Simulation summary

MnTiTeO6 (P-31c)
functional: r2SCAN+U
average spin moment m$_s$ per Mn site including the moments it induces: 5 μB

Na2WF6 (P42/mnm)
functional: r2SCAN+U
average spin moment m$_s$ per W site including the moments it induces: 2 μB

CoAt$_2$ (I$\bar{4}$2d)
functional: r2SCAN
average spin moment m$_s$ per Co site including the moments it induces: 2.84 μB

KYCu$_2$O$_4$ (P4/mmm)
functional: r2SCAN
average spin moment m$_s$ per Cu site including the moments it induces: 0.57 μB

Cs$_3$CrF$_7$ (Pbam)
functional: r2SCAN+U
average spin moment m$_s$ per Cr site including the moments it induces: 2 μB

GdSiBO$_5$ (P3$_1$)
functional: r2SCAN
average spin moment m$_s$ per Gd site including the moments it induces: 7 μB

MnSn$_3$S$_6$ (P2$_1$/m)
functional: r2SCAN
average spin moment m$_s$ per Mn site including the moments it induces: 4.91 μB

CrAlB$_4$ (Immm)
functional: r2SCAN
remark: With all its spins parallel, the crystal lies 62 meV per spin above this order in r2SCAN, which is far less than in the model. So its spins don't follow the model, and none of these values can be relied on
average spin moment m$_s$ per Cr site including the moments it induces: 2.07 μB

PdAsO$_4$·H$_2$O (C2/c)
functional: r2SCAN
average spin moment m$_s$ per Pd site including the moments it induces: 1 μB

Mn$_2$SnS$_4$ (Cmmm)
functional: r2SCAN
average spin moment m$_s$ per Mn site including the moments it induces: 4.84 μB

AgFeP$_2$O$_7$ (P2$_1$/c)
functional: r2SCAN+U
average spin moment m$_s$ per Fe site including the moments it induces: 5 μB